Mo2P [P21/m]
functional: r2SCAN meta-GGA
avg. Bader vol. (Mo): 14.8 Å3
avg. Bader vol. (P): 14.9 Å3

trirutile-type Li2GeF6
functional: r2SCAN meta-GGA
avg. Bader vol. (Li): 2.9 Å3
avg. Bader vol. (Ge): 5.4 Å3
avg. Bader vol. (F): 13.3 Å3

tetragonal PdRh3La2Ge4 [P-4m2]
functional: r2SCAN meta-GGA
avg. Bader vol. (La): 20.9 Å3
avg. Bader vol. (Rh): 20.2 Å3
avg. Bader vol. (Pd): 19.3 Å3
avg. Bader vol. (Ge): 16.7 Å3

tetragonal AlRu5Nb2Si2 [P4/mbm]
functional: r2SCAN meta-GGA
avg. Bader vol. (Nb): 13.9 Å3
avg. Bader vol. (Ru): 18.5 Å3
avg. Bader vol. (Al): 5.6 Å3
avg. Bader vol. (Si): 8.5 Å3

Ag4AuIn [Cmmm]
functional: r2SCAN meta-GGA
avg. Bader vol. (Ag): 17.4 Å3
avg. Bader vol. (Au): 21.4 Å3
avg. Bader vol. (In): 17.1 Å3

orthorhombic EuRbCl3 [Pnma]
functional: r2SCAN+rVV10
avg. Bader vol. (Rb): 28.7 Å3
avg. Bader vol. (Eu): 20.2 Å3
avg. Bader vol. (Cl): 36.6 Å3

monoclinic Ni3NbP2 [Pm]
functional: r2SCAN meta-GGA
avg. Bader vol. (Nb): 12.5 Å3
avg. Bader vol. (Ni): 10.5 Å3
avg. Bader vol. (P): 14.2 Å3

tetragonal IrNi12Ge3 [P4/mmm]
functional: r2SCAN meta-GGA
avg. Bader vol. (Ni): 10.5 Å3
avg. Bader vol. (Ir): 15.9 Å3
avg. Bader vol. (Ge): 12.5 Å3

hexagonal AlSr3K3P4 [P6_3mc]
functional: r2SCAN+rVV10
avg. Bader vol. (K): 23.3 Å3
avg. Bader vol. (Sr): 21.0 Å3
avg. Bader vol. (Al): 6.6 Å3
avg. Bader vol. (P): 42.8 Å3

Sc4MgAu5 [P4/mmm]
functional: r2SCAN meta-GGA
avg. Bader vol. (Sc): 10.9 Å3
avg. Bader vol. (Mg): 6.1 Å3
avg. Bader vol. (Au): 28.2 Å3

monoclinic PaNaRb2S4 [P2/m]
functional: r2SCAN+rVV10
avg. Bader vol. (Rb): 27.9 Å3
avg. Bader vol. (Na): 9.3 Å3
avg. Bader vol. (Pa): 19.2 Å3
avg. Bader vol. (S): 34.2 Å3

tetragonal SnScSr [P4/nmm]
functional: r2SCAN meta-GGA
avg. Bader vol. (Sr): 23.2 Å3
avg. Bader vol. (Sc): 15.8 Å3
avg. Bader vol. (Sn): 55.3 Å3

hexagonal Tl2Sr [P6_3/mmc]
functional: r2SCAN meta-GGA
avg. Bader vol. (Sr): 21.7 Å3
avg. Bader vol. (Tl): 36.4 Å3

monoclinic Pb3S2Cl2 [C2/m]
functional: r2SCAN+rVV10
avg. Bader vol. (Pb): 27.0 Å3
avg. Bader vol. (S): 33.5 Å3
avg. Bader vol. (Cl): 30.5 Å3

tetragonal NbSiAs [P4/nmm]
functional: r2SCAN meta-GGA
avg. Bader vol. (Nb): 13.6 Å3
avg. Bader vol. (Si): 15.3 Å3
avg. Bader vol. (As): 19.7 Å3

monoclinic CdSrRbBr5 [C2/c]
functional: r2SCAN+rVV10
avg. Bader vol. (Rb): 30.4 Å3
avg. Bader vol. (Sr): 19.6 Å3
avg. Bader vol. (Cd): 21.5 Å3
avg. Bader vol. (Br): 44.8 Å3